Simulation summary

BiHg2I2 [P-1]; r2SCAN+rVV10; energy above hull (E_hull) 14 meV atom⁻¹; cohesive energy per atom 1.65 eV/atom; theoretical density 7.96 g/cm³; formation energy E_f calculated with spin–orbit coupling (SOC) -0.231 eV/atom
CsTlFe2Cl8 [C2/m]; r2SCAN+U+rVV10; energy above hull (E_hull) 35 meV atom⁻¹; theoretical density 3.19 g/cm³; formation energy E_f calculated with spin–orbit coupling (SOC) -1.282 eV/atom
C2H6Te2 [C2/c]; r2SCAN+rVV10; energy above hull (E_hull) 137 meV atom⁻¹; cohesive energy per atom 3.50 eV/atom; theoretical density 3.42 g/cm³; formation energy E_f calculated with spin–orbit coupling (SOC) -0.054 eV/atom
Cs8Au4HBr3 [R-3m]; r2SCAN+rVV10; energy above hull (E_hull) 84 meV atom⁻¹; cohesive energy per atom 2.65 eV/atom; theoretical density 4.83 g/cm³; formation energy E_f calculated with spin–orbit coupling (SOC) -0.853 eV/atom